1. V2CrCoIr2Al2 (space group P-4m2): DFT-r2SCAN zz component of the Al electric-field-gradient tensor in its principal axis system -0.52 ×10²¹ V/m², asymmetry parameter of the electric field gradient at Al 0.75, magnitude of the Al quadrupole coupling constant 1.86 MHz, highest Al NQR frequency 0.512 MHz
2. LaCuAuSn2 (space group P4/nmm): DFT-r2SCAN zz component of the La electric-field-gradient tensor in its principal axis system 1.60 ×10²¹ V/m², asymmetry parameter of the electric field gradient at La 0.00, magnitude of the La quadrupole coupling constant 7.97 MHz, highest La NQR frequency 1.71 MHz
3. C10H14B2CdCl4N2O4 (space group P-1): r²SCAN+rVV10 zz component of the Cd electric-field-gradient tensor in its principal axis system -2.43 ×10²¹ V/m², asymmetry parameter of the electric field gradient at Cd 0.21
4. F6 Fr2 K1 Zn1 (space group Fm-3m, cubic): DFT-r2SCAN zz component of the Fr electric-field-gradient tensor in its principal axis system 0.00 ×10²¹ V/m², zz component of the K electric-field-gradient tensor in its principal axis system 0.00 ×10²¹ V/m², zz component of the Zn electric-field-gradient tensor in its principal axis system 0.00 ×10²¹ V/m², zz component of the F electric-field-gradient tensor in its principal axis system 12.6 ×10²¹ V/m², asymmetry parameter of the electric field gradient at F 0.00